Task: estimate the r2SCAN+rVV10 and r2SCAN result for GaAlTe2 (P-6m2).
Answer: phonon frequency ω of the mode with the highest Raman intensity 102 cm-1, percentage of the total Raman spectral area in the strongest line 91, Raman scattering efficiency of the most intense mode 6700 ×10⁻⁹ per cm per sr, Raman efficiency summed over all modes 7400 ×10⁻⁹ per cm per sr and average electronic dielectric constant 7.79

Task: estimate the r2SCAN+rVV10 and r2SCAN result for ordered MoSe0.5S1.5 (P3m1).
Answer: phonon frequency ω of the mode with the highest Raman intensity 296 cm-1, percentage of the total Raman spectral area in the strongest line 34, Raman scattering efficiency of the most intense mode 1800 ×10⁻⁹ per cm per sr, Raman efficiency summed over all modes 5200 ×10⁻⁹ per cm per sr and average electronic dielectric constant 12.11